Computed values

formula; space group; method; result
ScHfNb2C4; R-3m; r2SCAN; "cell volume V (hexagonal axes, 24 atoms) 283.2 Å³; volume per atom 11.80 Å³"
Ga2AlSb3; P63mc; PET-MAD-S 1.6 (machine-learned potential); "cell volume V 349.5 Å³; number of formula units Z 2; volume per atom 29.12 Å³"
HgPbO3; R3c; AM05; "cell volume V (hexagonal axes) 425.9 Å³; number of atoms in the cell 30"
Cs3AlF6; Fm-3m; PBE; "cell volume V 836.5 Å³; number of atoms in the cell 40"
Cu2GeSe4; I-42m; PET-OMat-S (machine-learned potential); cell volume V (14 atoms) 323.0 Å³
CdPbS2; P4/mmm; PET-MAD-S 1.6 (machine-learned potential); "cell volume V 86.67 Å³; number of formula units Z 1"
C20H28MnNa2O26; C2/m; r2SCAN+U+rVV10; cell volume V (Z = 2) 1431 Å³
WRh2Cu; I4/mmm; r2SCAN; cell volume V (Z = 2) 109.1 Å³
Ba2NF; P-3m1; PET-MAD-S 1.6 (machine-learned potential); cell volume V (Z = 1) 89.76 Å³
CuAu-ordered Ga0.5Al0.5As; -; r2SCAN+rVV10; cell volume V (4 atoms) 90.40 Å³
SnSi2Ge3; Cm; PET-OMat-S (machine-learned potential); "cell volume V 292.2 Å³; number of formula units Z 2"
PtZnSb2; P-3m1; LDA; cell volume V (4 atoms) 83.39 Å³